First-principles data

Task: estimate the SevenNet-l3i5 (machine-learned potential) result for cubic V-Fe-Co-Al compound VFeCoAl (space group F-43m) (remark: without LO-TO splitting).
Answer: top zone-centre optical mode 267 cm^-1

Q: What does PBEsol give for orthorhombic LiHg₂InS₄ (lithium mercury indium sulfide) (space group Pmn2₁) (remark: without LO-TO splitting)?
A: The top zone-centre optical mode is 367 cm^-1.

Q: What does PET-MAD-S 1.6 (machine-learned potential) give for ScPt2Zn3 (space group P6/mmm) (+1% biaxial strain in the (0001) plane, other dimensions held) (remark: without LO-TO splitting)?
A: The top zone-centre optical mode is 286 cm^-1.

Q: What does r²SCAN give for triclinic InTaF₆ (indium tantalum fluoride) (space group P1) (remark: without LO-TO splitting)?
A: The top zone-centre optical mode is 681 cm^-1.

Task: estimate the SevenNet-0 (machine-learned potential) result for tetragonal V-Co-Pt compound V₅CoPt₄ (space group P4/mmm) (remark: without LO-TO splitting).
Answer: top zone-centre optical mode 264 cm^-1

Q: What does r²SCAN give for CdTi2C (space group R3m) (remark: without LO-TO splitting)?
A: The top zone-centre optical mode is 639 cm^-1.

Q: What does r²SCAN+rVV10 give for monoclinic AsS₂ (space group C2/m) (remark: has imaginary modes; without LO-TO splitting)?
A: The top zone-centre optical mode is 486 cm^-1.

Task: estimate the r²SCAN+rVV10 result for hexagonal SnPbSe₂ (tin lead selenide) (space group P6₃mc) (remark: without LO-TO splitting).
Answer: top zone-centre optical mode 210 cm^-1

Task: estimate the PBEsol result for tetragonal Ru-Cu-Al compound Ru₂CuAl₃ (space group P4/mmm) (remark: without LO-TO splitting).
Answer: top zone-centre optical mode 377 cm^-1

Task: estimate the PET-OMat-S (machine-learned potential) result for Ga6AlN2As5 (space group Cm) (remark: without LO-TO splitting).
Answer: top zone-centre optical mode 631 cm^-1

Task: estimate the r²SCAN result for triclinic CuAgZnSiSTe₃ (space group P1) ((001)-plane biaxial strain: -1.6%) (remark: without LO-TO splitting).
Answer: top zone-centre optical mode 432 cm^-1

Q: What does r²SCAN give for La2SiO4Se (space group Pbcm) (remark: without LO-TO splitting)?
A: The top zone-centre optical mode is 949 cm^-1.

Task: estimate the HSE12 result for trigonal Mg-Y-Au-Cd compound MgYAu₂Cd₂ (space group P-3m1) (remark: without LO-TO splitting).
Answer: top zone-centre optical mode 228 cm^-1

Task: estimate the PBEsol result for RbKSb2S4 (space group C2) (+1.6% biaxial strain in the (001) plane, other dimensions held) (remark: without LO-TO splitting).
Answer: top zone-centre optical mode 328 cm^-1

Q: What does PET-MAD-S 1.6 (machine-learned potential) give for monoclinic Be₂Ge₂P₃As (space group C2) (remark: without LO-TO splitting)?
A: The top zone-centre optical mode is 585 cm^-1.

Task: estimate the r²SCAN result for tetragonal GdPS₄ (space group I4₁/acd) (remark: without LO-TO splitting).
Answer: top zone-centre optical mode 597 cm^-1